We ran Boltzmann equation in the hybrid HSE06 on PtCuO2 (No. 53) (temperature: 300) (remark: without scattering by spins) and found that its κ_l,avg (HSE06, T = 300 K) is 66.4 W m-1 K-1, its HSE06 Boltzmann-transport lattice thermal conductivity κ_l along the poorest-conducting direction at 300 K is 56.35 W m-1 K-1 and its ratio of maximum to minimum directional lattice thermal conductivity at 300 K from the Boltzmann transport equation with HSE06 is 1.27.